Task: estimate the r2SCAN meta-GGA result for KLaO2 (R-3m).
Answer: magnitude of CQ(La) 91.7 MHz, maximum lanthanum nuclear quadrupole resonance (NQR) frequency 19.6 MHz, O-site Vzz 1.10 ×10²¹ V/m², asymmetry parameter η of the O EFG tensor 0.00, magnitude of CQ(O) 0.678 MHz and maximum oxygen nuclear quadrupole resonance (NQR) frequency 0.204 MHz

Q: What does LDA (VWN) give for Mg2LaS3 (P-3m1)?
A: The D(E) averaged from about 0.2 eV below to about 0.2 eV above EF is 0.310 states/eV per atom.

Q: What does HSE06+D3 give for Tl2O (R-3m)?
A: The ΔHf is -0.49 eV/atom.
In the lab, Tl2O (R-3m) shows a formation enthalpy of -44 kcal/mol, or -0.636 eV/atom (298 K).

Q: What does PBEsol+DMFT give for an In dopant on a Fe site (InFe) (next to 4 Fe and 4 Ga) in D03 Fe3Ga (1 in 24)?
A: The largest screened d-shell local moment in the paramagnetic phase is 2.355 μB and the highest instantaneous on-site magnetic moment of the d electrons is 2.629 μB.

Q: What does DFT (PBEsol) give for LaIrAl2 (R3m)?
A: The B0 is 92 GPa.

Q: What does r2SCAN+rVV10 give for C5H9LuN2O8 (C222_1)?
A: The stiffness coefficient c44 is 19.7 GPa, the stiffness coefficient c55 is 20.4 GPa and the stiffness coefficient c66 is 11.6 GPa.

Task: estimate the HSE06 hybrid DFT result for Y3RhSe2 (Immm).
Answer: maximum absolute local magnetic moment on Y (atomic-sphere integration) 0.16 μB

Q: What does r2SCAN meta-GGA give for the (20-1) surface of Rb2Gd4Cu4S9 (C2/m) (ending in S over S and Cu, from the bulk band edges)?
A: The surface ionization energy is 5.13 eV.

Task: estimate the r2SCAN+rVV10 result for C10H9BrN4S (P-1).
Answer: ΔE_hull 307 meV/atom, atomisation energy per atom 4.82 eV/atom and mass per unit volume 1.81 g/cc

Q: What does r2SCAN meta-GGA give for Rb2PdH6 (Fm-3m) (+1.6% uniaxial strain along [110], other dimensions held)?
A: The average nearest-neighbor distance is 1.947 angstrom, the distance from palladium to the closest atom in its first coordination shell is 1.630 angstrom and the longest Pd–neighbour distance in the first coordination sphere is 1.630 angstrom.

Task: estimate the r2SCAN meta-GGA result for UAu4Ge2 (Cmmm).
Answer: ΔHf -0.21 eV/atom

Q: What does r2SCAN meta-GGA give for SrCaNi4Si2 (P-6m2)?
A: The cell volume per atom is 17.5 Å3/atom.

Task: estimate the r2SCAN+rVV10 result for Pd(111) bonded to TaN(10−10) (tungsten carbide type) (remark: this method failed its lab check).
Answer: work of separation W_sep 2.53 J/m2, effective work of adhesion min(W_sep, 2γ_metal) 2.53 J/m2 and wetting angle θ 70 degrees

Q: What does r2SCAN+rVV10 give for SrZr2Se4 (Cmcm)?
A: The 4d orbital population per Zr atom (occupied states) is 2.9, the 4p orbital population per Se atom (occupied states) is 4.8 and the occupied Se 4p band center relative to the Fermi level is -4.25 eV.

Q: What does r2SCAN+rVV10 give for Ba2Au4BiSb3 (P-4m2)?
A: The mass per unit volume is 10.1 g/cc.

Q: What does HSE06 + SOC give for free holes in LiY(CN2)2 (Pbcn)?
A: The largest ratio of power factor to scattering time at 600 K is 25 ×10¹⁰ W/(m K² s) and the largest ratio of power factor to scattering time at 900 K is 33 ×10¹⁰ W/(m K² s).

Task: estimate the r2SCAN+rVV10 result for IrNiO4 (I4_1md).
Answer: D(E) averaged from about 0.4 eV below to about 0.4 eV above EF 0.447 states/eV per atom, DOS spin polarization near EF 16.04 % and max. atomic spin moment ms 1.076 μB

Q: What does r2SCAN meta-GGA give for NiSi deposited on Si(110), with interfacial Cl?
A: The interfacial energy is 1.08 J/m2.

Q: What does BLYP give for TiFeNiAl (F-43m)?
A: The D(E) averaged from about 0.4 eV below to about 0.4 eV above EF is 0.717 states/eV per atom, the DOS spin polarization near EF is 12.31 % and the max. atomic spin moment ms is 0.482 μB.

Task: estimate the r2SCAN meta-GGA result for PbNb(PO4)2 (C2/m).
Answer: mean Pb Bader volume 22.2 Å³, mean Nb Bader volume 10.5 Å³, mean P Bader volume 2.8 Å³ and mean O Bader volume 15.7 Å³

Task: estimate the r2SCAN meta-GGA result for La2Ni4Ge3Sb (P4mm).
Answer: interband part of Im ε(ω) at a photon energy of 3 eV 8.9 and interband part of Im ε(ω) at a photon energy of 5 eV 11

Q: What does r2SCAN meta-GGA give for In31Bi29O (Cm)?
A: The magnetic moment per atom is 0.00 μB per atom.

Q: What does r2SCAN+rVV10 give for C6H10O3 (C2/c)?
A: The ΔE_hull is 120 meV/atom, the atomisation energy per atom is 4.57 eV/atom and the mass per unit volume is 1.47 g/cc.

Q: What does HSE06 + SOC give for the InAsSb (Sb fraction 0.3125)/InAlAs (In fraction 0.9375) heterojunction grown on GaSb(001)?
A: The ΔEv (InAs0.6875Sb0.3125 relative to In0.9375Al0.0625As) is 0.359 eV and the computed energy gap of In0.9375Al0.0625As is 0.359 eV.

Q: What does r2SCAN meta-GGA give for Y6CN2S3 (C2/m)?
A: The 4d orbital population per Y atom (occupied states) is 1.7, the occupied Y 4d band center relative to the Fermi level is -3.56 eV, the 2p orbital population per C atom (occupied states) is 3.4, the occupied C 2p band center relative to the Fermi level is -2.31 eV, the 2p orbital population per N atom (occupied states) is 4.2 and the occupied N 2p band center relative to the Fermi level is -3.67 eV.

Task: estimate the r2SCAN meta-GGA result for Ca3Ni6PtC2 (R-3m).
Answer: average Ca Bader charge 1.30 e, average Ni Bader charge -0.09 e, average Pt Bader charge -1.39 e and average C Bader charge -1.00 e

Q: What does r2SCAN+U+rVV10 give for TlNiAsBr6 (P312)?
A: The electron band mass is 14.00 m₀.

Q: What does r2SCAN + SOC give for free holes in Nb3Ru5B2 (P4/mbm) (remark: The undoped crystal's own electrons and holes change the coefficient by 10 μV/K or more up to 10²¹ per cm³ at 300 K, up to 10²¹ at 600 K and up to 10²¹ at 900 K, and the second set's often at heavier doping and lower temperature too. Those values hang on the overlap, and on giving electrons and holes the same relaxation time. r2SCAN can close a real gap)?
A: The largest ratio of power factor to scattering time at 300 K is 0.75 ×10¹⁰ W/(m K² s), the largest ratio of power factor to scattering time at 600 K is 0.96 ×10¹⁰ W/(m K² s) and the largest ratio of power factor to scattering time at 900 K is 0.58 ×10¹⁰ W/(m K² s).

Q: What does r2SCAN meta-GGA give for YPtAu2 (I4/mmm)?
A: The plasma frequency ωp is 5.06 eV, the rms electron group velocity at EF is 7.30 ×10⁵ m/s, the ρ0 × λ is 15.1 ×10⁻¹⁶ Ω m², the smallest intraband plasma frequency is 4.89 eV, the highest plasma frequency ωp in any direction is 5.14 eV and the electrical resistivity times electron mean free path (ρ·λ) for transport along the best axis is 15.0 ×10⁻¹⁶ Ω m².

Task: estimate the r2SCAN meta-GGA result for NiInGa4 (P21/m).
Answer: computed band gap 0.00 eV

Task: estimate the r2SCAN meta-GGA result for Sc2CuAs (P2_1/m).
Answer: average Sc Bader charge 1.53 e, average Cu Bader charge -1.38 e and average As Bader charge -1.68 e

Task: estimate the r2SCAN meta-GGA result for Bi6HgO4(AsO4)4 (P-1).
Answer: nearest-neighbour bond length d(As–O) 1.69 angstrom, nearest-neighbour bond length d(Bi–O) 2.10 angstrom and nearest-neighbour bond length d(Hg–O) 2.20 angstrom